DFT results

formula; symmetry; case; method; remark; result
Sr2InMoO6; P21/c; -; r2SCAN+U; -; "vibrational contribution to the free energy at 50 K 56 meV/atom; vibrational contribution to the free energy at 100 K 54 meV/atom; vibrational contribution to the free energy at 200 K 43 meV/atom; vibrational contribution to the free energy at 298 K 23 meV/atom; vibrational contribution to the free energy at 600 K -75 meV/atom; vibrational contribution to the free energy at 1000 K -263 meV/atom"
NbFeRh14; P4/mmm; -; r2SCAN; -; "occupation n_4d per Nb atom 4.0; E_F-referenced center of mass of the occupied Nb 4d partial DOS -3.35 eV; occupation n_3d per Fe atom 6.4; E_F-referenced center of mass of the occupied Fe 3d partial DOS -3.70 eV; occupation n_4d per Rh atom 8.2; E_F-referenced center of mass of the occupied Rh 4d partial DOS -3.03 eV"
wolframite-type ScTaO4; -; -; r2SCAN; -; frequency of the highest polar LO mode 835 cm-1
Cu2ZnIn2S5; Cm; -; r2SCAN with spin–orbit coupling; The undoped crystal's own electrons and holes change the coefficient by 10 μV/K or more up to 10¹⁹ per cm³ at 600 K and up to 10²⁰ at 900 K, and the second set's often at heavier doping and lower temperature too. Those values, of which some even have their sign reversed, hang on the gap, and on giving electrons and holes the same relaxation time. r2SCAN usually makes a gap too narrow. HSE06 gives these bands a gap of 1.17 eV; "Seebeck coefficient S of the undoped material at room temperature along the principal axis of lowest conductivity -554 μV K⁻¹; Seebeck coefficient S of the undoped material at 600 K along the principal axis of lowest conductivity -315 μV K⁻¹; Seebeck coefficient S of the undoped material at 900 K along the principal axis of lowest conductivity -241 μV K⁻¹"
TaRhGe; Pnma; holes; r2SCAN with spin–orbit coupling; The undoped crystal's own electrons and holes change the coefficient by 10 μV/K or more up to 10²¹ per cm³ at 300 K, up to 10²¹ at 600 K and up to 10²¹ at 900 K, and the second set's often at heavier doping and lower temperature too. Those values hang on the overlap, and on giving electrons and holes the same relaxation time. HSE06 gives these bands no gap; "Seebeck coefficient α for a doping density of 1e+18/cm³ at 600 K 11 μV K⁻¹; Seebeck coefficient α for a doping density of 1e+19/cm³ at 600 K 12 μV K⁻¹; Seebeck coefficient α for a doping density of 1e+20/cm³ at 600 K 14 μV K⁻¹; Seebeck coefficient α for a doping density of 1e+21/cm³ at 600 K 27 μV K⁻¹"
Hf2N; I4_1/amd; -; r2SCAN; -; "intraband plasma frequency 3.63 eV; r.m.s. Fermi speed 4.21 ×10⁵ m/s; electrical resistivity times electron MFP 17.2 ×10⁻¹⁶ Ω m²; lowest Drude plasma frequency 3.41 eV; largest principal plasma frequency 4.02 eV; resistivity scaling figure of merit ρλ for the best axis 17.1 ×10⁻¹⁶ Ω m²"
RbCu2VS4; Ama2; Mg on Cu's site, site 4a at 0 0 0.26; r2SCAN with HSE06 band edges; -; "ZPL of the conduction-band-to-defect transition (initial charge state +1) 1.12 eV; Franck–Condon relaxation energy on electron trapping by the +1 charge state 0.19 eV; mean phonon energy ħω for electron capture at q = +1 37 meV; lower bound on the HR factor for electron capture at charge +1 5.1; classical activation energy for non-radiative electron capture by a centre of charge +1 1.15 eV; luminescence band maximum for radiative capture of an electron by the defect with charge +1 0.93 eV"
zinc-blende BSb; -; -; HSE06+D3; -; formation enthalpy 0.3 eV atom⁻¹
Sc2BiTe; R-3m; -; r2SCAN+rVV10; -; "modulus of rigidity 39 GPa; E-modulus 97 GPa"
SrInSn; P6_3mc; -; TASK; -; mean density of states in a window of roughly ±0.2 eV centred on E_F 0.455 states/eV per atom
Ni2CoGe; P4/mmm; -; r2SCAN; -; "ε_2^inter(3 eV) 12; ε_2^inter(5 eV) 9.1"
Mg2AuGaSe4; I-42m; at 2 GPa; HSE06; -; calculated band gap E_g 2.0 eV